First-principles data

tetragonal S1 Si1 Y2 (space group I4₁/amd, #141)
functional: r2SCAN meta-GGA
nearest neighbours (Y–S): 2.85 Å
nearest neighbours (Y–Si): 2.85 Å

YZr2Rh3 (space group P4/mmm)
functional: SCAN
remark: doubtful
density of states within about 0.2 eV of the Fermi level: 0.826 states/eV per atom

Ba6Ir2Au (space group P-31m)
functional: r2SCAN meta-GGA
interband ε2 (0.5 eV): 27
interband ε2 (0.75 eV): 14
interband ε2 (1 eV): 14
interband ε2 (1.25 eV): 13
interband ε2 (1.5 eV): 11
interband ε2 (2 eV): 8.4

rhombohedral I2 S1 Tb2 (space group R3̄m, #166)
functional: rev-vdW-DF2
remark: 4f levels left out
computed band gap of a free layer: 0.00 eV

orthorhombic Br6 Na1 O2 W2 (space group Imm2, #44)
functional: r2SCAN meta-GGA
mean field temperature: 449 K
Curie Weiss temperature: 373 K
magnon bandwidth: 274 meV
fastest magnon speed: 27 km/s

Ba3Cu4Al2 (space group C2/m)
functional: r2SCAN meta-GGA
resistivity times mean free path along worst axis: 56.8 ×10⁻¹⁶ Ω m²

Sc3ZrS4 (space group P2/c)
functional: r2SCAN meta-GGA
interband ε2 (0.5 eV): 84
interband ε2 (0.75 eV): 39
interband ε2 (1 eV): 24
interband ε2 (1.25 eV): 13
interband ε2 (1.5 eV): 8.0
interband ε2 (2 eV): 4.0

rhombohedral Mo1 O8 W1 Zr1 (space group R3, #146)
functional: r2SCAN meta-GGA
electron mass (in the ab plane): 2.2 m_e
electron mass (along c): 7.0 m_e

trigonal B2 Br1 Ca4 Cl1 O6 (space group P3m1, #156)
functional: DFT (PBEsol)
mean electron mass: 0.49 m_e

hexagonal Cu1 La3 Se7 Sn1 (space group P6₃, #173), La_Sn defect, optimal growth conditions for forming the defect
functional: r2SCAN+rVV10 with HSE06 band edges
formation energy with Fermi level in mid gap: 1.74 eV

orthorhombic Mo3 Nb3 W2 (space group Immm, #71), -1% equibiaxial strain in (001)
functional: PET-OMat-S (machine-learned potential)
volume: 17 Å³/atom

monoclinic Ge1 S4 Tl2 (space group P2₁/c, #14)
functional: DD-r2SCANH with spin-orbit coupling
excess of the least direct gap over the band gap by DD-r2SCANH: 0.11 eV

P63/mmc Mg(0001) on Fm-3m AcH2(111)
functional: r2SCAN+rVV10
work of separation: 1.04 J/m²
shortest distance across: 2.43 Å
contact potential: 1.55 eV

hexagonal Ge1 In1 Mg4 Pt2 (space group P6̄m2, #187)
functional: r2SCAN meta-GGA
states at the Fermi level per eV per atom of its element (Pt 5d): 0.11
states at the Fermi level per eV per atom of its element (In 5s): 0.043
states at the Fermi level per eV per atom of its element (In 5p): 0.34
states at the Fermi level per eV per atom of its element (Ge 4s): 0.050
states at the Fermi level per eV per atom of its element (Ge 4p): 0.25

tetragonal As1 F1 Ti2 (space group I4/mmm, #139)
functional: r2SCAN+rVV10
largest atomic moment: 0.36 μB
magnetisation: 0.00 T
size of the spin polarisation at Fermi level: 0.00 %
lead of parallel spins over the best other order: -7 meV per magnetic atom

monoclinic C₁₈H₁₀Br₂N₂O₂S (space group C2/c, #15)
functional: r2SCAN+rVV10
distance to the next valence band: 0.00 eV

tetragonal CsAuCl₃ perovskite (space group I4/mmm, #139)
functional: HSE06 + spin-orbit coupling
undoped Seebeck coefficient (a, 600 K): -92 μV/K
undoped Seebeck coefficient (a, 900 K): -69 μV/K
undoped Seebeck coefficient (c, 600 K): 958 μV/K
undoped Seebeck coefficient (c, 900 K): 694 μV/K

cubic La12 Mg1 Ni6 (space group Im3̄, #204)
functional: r2SCAN meta-GGA
volume: 28 Å³/atom

orthorhombic Mo4 Nb3 Ta3 W4 (space group Amm2, #38), ordered Amm2 structure with 33% unlike-atom pairs
functional: SOGGA
remark: doubtful: it includes the strain energy of another functional's geometry
energy relative to the Cmmm order: -0.553 meV/atom

monoclinic Ca1 Sr5 Te6 (space group C2/m, #12), evaluated at temperature T = 600 K
functional: r2SCAN+rVV10
frequency below which heat is carried in 100 nm grains (50%): 57 cm-1
frequency below which heat is carried in 100 nm grains (90%): 90 cm-1

cubic C (space group Fd3̄m, #227), nearest-neighbor As_C–B_C pair
functional: r2SCAN meta-GGA
binding energy (positive if they attract) (As_C(+1) + B_C(-1) → As_C–B_C(0)): 0.94 eV

BaIr2Zn (space group R3m)
functional: r2SCAN meta-GGA
absorption of a small sphere in water (400 to 700 nm): 16 μm²/μm³
absorption of a small sphere in water (700 to 1350 nm): 5.8 μm²/μm³

tetragonal Ag1 Co1 Sn4 (space group P4/mmm, #123), with the lattice vectors of CoCuSn₄
functional: r2SCAN meta-GGA
density of states within about 0.2 eV of the Fermi level: 0.391 states/eV per atom

tetragonal Hf2 In1 Ti1 (space group I4/mmm, #139)
functional: r2SCAN meta-GGA
field gradient Vzz (Hf): 4.62 ×10²¹ V/m²
field gradient's asymmetry (Hf): 0.14
quadrupole coupling size (Hf): 376 MHz
highest NQR line (Hf): 80.5 MHz
field gradient Vzz (Ti): -7.85 ×10²¹ V/m²
field gradient's asymmetry (Ti): 0.04